Calculated properties

| formula | symmetry | case | theory | ZPL energy for electron capture by the 0 charge state [eV] | relaxation energy for electron capture in charge state 0 [eV] | avg. phonon energy (e⁻ capture at q = 0) [meV] | Huang–Rhys factor S (lower bound, electron capture, q = 0) | luminescence peak if a centre of charge 0 captures an electron radiatively [eV] |
|---|---|---|---|---|---|---|---|---|
| Mg2P2Se6 | R-3 | As on Se's site | r2SCAN+rVV10 with HSE06 band edges | 1.81 | 0.40 | 36 | 11.0 | 1.41 |